First-principles data

luzonite-type InGa3N4 / r²SCAN / In 5s PDOS per atom integrated over occupied states 0.7 / occupied In 5s band centre relative to the VBM -5.78 eV / In 5p PDOS per atom integrated over occupied states 1.0 / occupied In 5p band centre relative to the VBM -2.89 eV / Ga 4s PDOS per atom integrated over occupied states 0.8 / occupied Ga 4s band centre relative to the VBM -7.18 eV
cubic TiRh2In (Fm-3m, cubic) / HSE06 / mean atomic volume 15 Å3/atom
monoclinic manganese aluminum germanide (Cm, monoclinic) / r²SCAN / manganese electric field gradient (Vzz) 2.39 ×10²¹ V/m² / manganese electric field gradient (EFG) asymmetry parameter 0.39 / magnitude of e²qQ/h at the Mn site 19.0 MHz / highest ν_NQR(Mn) 5.56 MHz / aluminum electric field gradient (Vzz) 0.80 ×10²¹ V/m² / aluminum electric field gradient (EFG) asymmetry parameter 0.97
hexagonal Ca5InAl5 (P-6m2, hexagonal) / r²SCAN / density of states at the Fermi level 0.43 per eV per atom
Cr4Mn2Zn3C3 (C2/c) / r²SCAN / ρ × λ (worst axis) 80.1 ×10⁻¹⁶ Ω m² / degree of transport spin polarisation -20 %
monoclinic Bi4NiS7 (C2/m, monoclinic) / r²SCAN / Bader volume averaged over Bi sites 22.5 Å³ / Bader volume averaged over Ni sites 11.7 Å³ / Bader volume averaged over S sites 26.8 Å³
orthorhombic LiPtInO4 (Imma, orthorhombic) / r²SCAN / hull distance 47 meV atom⁻¹ / cohesive energy 4.44 eV/atom / volumetric mass density 7.29 g/cm³ / ΔEf with SOC -1.445 eV/atom
tetragonal Sr2Ir3CuGa4 (112) (P-4m2, tetragonal), IrGa-terminated, with Sr2IrCuGa2 beneath / r²SCAN / surface formation energy 1.1 J m⁻²